DFT results

Q: What does PET-OMat-S (machine-learned potential) give for KLa2NbO6 (space group C2/m) (+1.5% biaxial strain in the (010) plane) (remark: without LO-TO splitting)?
A: The highest phonon wavenumber at q = 0 (without LO–TO splitting) is 752 cm⁻¹.

Q: What does DFT-r2SCAN give for hexagonal Sc₃Al₃C₂O₅ (space group P6₃/mmc, #194) (remark: without LO-TO splitting)?
A: The highest phonon wavenumber at q = 0 (without LO–TO splitting) is 813 cm⁻¹.

Q: What does DFT-r2SCAN give for orthorhombic Ba₂Y(CO₃)₂F₃ (space group Pbcn, #60) (remark: without LO-TO splitting)?
A: The highest phonon wavenumber at q = 0 (without LO–TO splitting) is 1587 cm⁻¹.

Task: estimate the PET-OMAD-S (machine-learned potential) result for orthorhombic GeSi₄ (space group Imma, #74) (remark: without LO-TO splitting).
Answer: highest phonon wavenumber at q = 0 (without LO–TO splitting) 496 cm⁻¹

Q: What does DFT-r2SCAN give for La2RhCuAs2O2 (space group P-4m2) (remark: without LO-TO splitting)?
A: The highest phonon wavenumber at q = 0 (without LO–TO splitting) is 408 cm⁻¹.

Q: What does MACE-MPA-0 (machine-learned potential) give for tetragonal Tl₂CdGeS₄ (space group I4̄2m, #121) (remark: without LO-TO splitting)?
A: The highest phonon wavenumber at q = 0 (without LO–TO splitting) is 352 cm⁻¹.

Task: estimate the PET-OMat-S (machine-learned potential) result for orthorhombic TaNi₅ (space group Cmmm, #65) (remark: without LO-TO splitting).
Answer: highest phonon wavenumber at q = 0 (without LO–TO splitting) 265 cm⁻¹

Q: What does DFT-PBEsol give for TiPdGe (space group F-43m) (-1.5% biaxial strain in the (110) plane) (remark: without LO-TO splitting)?
A: The highest phonon wavenumber at q = 0 (without LO–TO splitting) is 263 cm⁻¹.

Task: estimate the DFT-PBEsol result for tetragonal Zr₂Sn (space group I4/mmm, #139) (remark: without LO-TO splitting).
Answer: highest phonon wavenumber at q = 0 (without LO–TO splitting) 196 cm⁻¹

Q: What does DFT (LDA) give for tetragonal VPd₂Au (space group P4/mmm, #123) (remark: without LO-TO splitting)?
A: The highest phonon wavenumber at q = 0 (without LO–TO splitting) is 285 cm⁻¹.

Q: What does PET-OMat-S (machine-learned potential) give for tetragonal IrCoNi₄Al₆ (space group I4mm, #107) (remark: without LO-TO splitting)?
A: The highest phonon wavenumber at q = 0 (without LO–TO splitting) is 363 cm⁻¹.

Q: What does DFT-r2SCAN give for CuMnCrS4 (space group Imma) (remark: without LO-TO splitting)?
A: The highest phonon wavenumber at q = 0 (without LO–TO splitting) is 389 cm⁻¹.

Task: estimate the MACE-MPA-0 (machine-learned potential) result for rhombohedral HfSeI₂ (space group R3m, #160) (remark: without LO-TO splitting).
Answer: highest phonon wavenumber at q = 0 (without LO–TO splitting) 296 cm⁻¹

Task: estimate the PET-OMAD-S (machine-learned potential) result for MgHg2Zn2Se5 (space group Imm2) (remark: without LO-TO splitting).
Answer: highest phonon wavenumber at q = 0 (without LO–TO splitting) 310 cm⁻¹

Q: What does DFT-r2SCAN give for cubic Mg₄P₆N₁₂Te (space group I4̄3m, #217) (remark: without LO-TO splitting)?
A: The highest phonon wavenumber at q = 0 (without LO–TO splitting) is 1178 cm⁻¹.

Task: estimate the DFT-PBEsol result for Mg2BeSTe2 (space group Imm2) (remark: without LO-TO splitting).
Answer: highest phonon wavenumber at q = 0 (without LO–TO splitting) 459 cm⁻¹

Task: estimate the DFT-PBEsol result for tetragonal Ti₄CuNi (space group P4/mmm, #123) (remark: without LO-TO splitting).
Answer: highest phonon wavenumber at q = 0 (without LO–TO splitting) 316 cm⁻¹

Q: What does DFT-r2SCAN give for BaAu (space group Pnma) (remark: without LO-TO splitting)?
A: The highest phonon wavenumber at q = 0 (without LO–TO splitting) is 100 cm⁻¹.

Q: What does PET-OMat-S (machine-learned potential) give for rhombohedral Zn₆Sn (space group R3̄m, #166) (remark: without LO-TO splitting)?
A: The highest phonon wavenumber at q = 0 (without LO–TO splitting) is 171 cm⁻¹.

Task: estimate the DFT-r2SCAN result for Zr2Cu (space group I4/mmm) (remark: without LO-TO splitting).
Answer: highest phonon wavenumber at q = 0 (without LO–TO splitting) 214 cm⁻¹

Task: estimate the PET-OMat-S (machine-learned potential) result for cubic CaMg (space group Pm3̄m, #221) (remark: without LO-TO splitting).
Answer: highest phonon wavenumber at q = 0 (without LO–TO splitting) 198 cm⁻¹

Task: estimate the PET-OMAD-S (machine-learned potential) result for ZnTiN2 (space group I-42d) (remark: without LO-TO splitting).
Answer: highest phonon wavenumber at q = 0 (without LO–TO splitting) 755 cm⁻¹

Task: estimate the HSE06+D3(BJ) result for alpha-O (space group C2/m, #12) (remark: without LO-TO splitting).
Answer: highest phonon wavenumber at q = 0 (without LO–TO splitting) 1732 cm⁻¹

Task: estimate the vdW-DF result for cubic Na₃VO₄ (space group P4̄3m, #215) (remark: without LO-TO splitting).
Answer: highest phonon wavenumber at q = 0 (without LO–TO splitting) 775 cm⁻¹

Task: estimate the GFN1-xTB (tight binding) result for tetragonal InGa₂Al₂P₅ (space group I4̄m2, #119) (remark: without LO-TO splitting).
Answer: highest phonon wavenumber at q = 0 (without LO–TO splitting) 397 cm⁻¹

Task: estimate the DFT-r2SCAN result for monoclinic Rb₂InLaS₄ (space group P2/m, #10) (remark: without LO-TO splitting).
Answer: highest phonon wavenumber at q = 0 (without LO–TO splitting) 276 cm⁻¹

Q: What does r²SCAN+rVV10 give for Bi2TeS5 (space group Cmcm) (remark: has imaginary modes; without LO-TO splitting)?
A: The highest phonon wavenumber at q = 0 (without LO–TO splitting) is 366 cm⁻¹.

Q: What does PET-MAD-S 1.6 (machine-learned potential) give for trigonal TlMgInCl₆ (space group P312, #149) (remark: without LO-TO splitting)?
A: The highest phonon wavenumber at q = 0 (without LO–TO splitting) is 288 cm⁻¹.

Q: What does PET-OMAD-S (machine-learned potential) give for CsRbAuCl (space group R3m) (remark: without LO-TO splitting)?
A: The highest phonon wavenumber at q = 0 (without LO–TO splitting) is 110 cm⁻¹.

Q: What does DFT-r2SCAN give for NASICON-type TlTi₂(PO₄)₃ (remark: without LO-TO splitting)?
A: The highest phonon wavenumber at q = 0 (without LO–TO splitting) is 1218 cm⁻¹.

Q: What does r²SCAN+D3(BJ) give for FrNa2AsTe4 (space group I-42m) (remark: without LO-TO splitting)?
A: The highest phonon wavenumber at q = 0 (without LO–TO splitting) is 233 cm⁻¹.

Task: estimate the DFT-r2SCAN result for tetragonal Ga₂SiTe (space group I4̄2d, #122) (+1% uniaxial deformation along [001]) (remark: without LO-TO splitting).
Answer: highest phonon wavenumber at q = 0 (without LO–TO splitting) 406 cm⁻¹